{"formula": "francium scandium fluoride (Fr₃ScF₆)", "sg": "I4/m, #87", "xc": "HSE06+BSE", "binding energy of the first direct exciton [eV]": 1.734, "E_opt (first bright exciton) [eV]": 6.392, "RI at 589 nm (incl. excitons)": 1.612}